DFT results

MgSnCu3Ag in R3m; DFT-HSE06; unit-cell volume (hexagonal axes) 287.5 Å³; number of formula units Z 3
barium strontium gold oxide (BaSr$_{2}$Au$_{3}$O$_{6}$) in C2/m; DFT-r2SCAN; unit-cell volume 502.4 Å³; number of formula units Z 2
gadolinium yttrium oxide (Gd$_{2}$YO$_{2}$) in I4/mmm; MACE-MPA-0 (machine-learned potential); unit-cell volume (10 atoms) 256.7 Å³
intermetallic MnPb in P2$_{1}$3; PET-OMat-S (machine-learned potential) (remark: not the ground state); unit-cell volume 171.0 Å³; number of atoms in the cell 8
mercury manganese telluride (HgMn$_{2}$Te$_{2}$) in I4/mmm; r²SCAN+rVV10; unit-cell volume 291.6 Å³; number of atoms in the cell 10
intermetallic Fe$_{2}$Co$_{3}$Ni$_{3}$ in Pmc2$_{1}$; MACE-MPA-0 (machine-learned potential); unit-cell volume 179.7 Å³; number of atoms in the cell 16; volume per atom 11.23 Å³
SrHo2O4 in Pnma; r²SCAN+rVV10; unit-cell volume 397.3 Å³; number of formula units Z 4; volume per atom 14.19 Å³
intermetallic Zr$_{2}$IrRh$_{3}$ in R-3m; PET-OMat-S (machine-learned potential); unit-cell volume (hexagonal axes) 301.2 Å³; number of formula units Z 3
IrSb in P63/mmc; r²SCAN+SOC; unit-cell volume 78.40 Å³; number of formula units Z 2
scandium gallium nitride (ScGaN$_{2}$) in P3m1; DFT-PBEsol; unit-cell volume 51.15 Å³; number of formula units Z 1
Pt3P2 in P-4m2; DFT-PBEsol; unit-cell volume (Z = 1) 76.94 Å³
aluminum tungsten molybdenum oxide (AlW$_{3}$Mo$_{2}$O$_{12}$) in Cmmm; r²SCAN+U; unit-cell volume (36 atoms) 405.0 Å³
gallium chloride (GaCl$_{3}$) in R-3c; DFT (LDA); unit-cell volume (hexagonal axes) 477.0 Å³; number of formula units Z 6
zirconium chromium phosphide (ZrCrP) in Pnma; MACE-MPA-0 (machine-learned potential); unit-cell volume 177.8 Å³; number of formula units Z 4; volume per atom 14.82 Å³
strontium copper germanide (SrCuGe$_{3}$) in I4mm; DFT (LDA); unit-cell volume 188.6 Å³; number of formula units Z 2
intermetallic Fe$_{9}$AlGa$_{2}$ in P-3m1; DFT-r2SCAN; unit-cell volume 144.9 Å³; number of formula units Z 1; volume per atom 12.08 Å³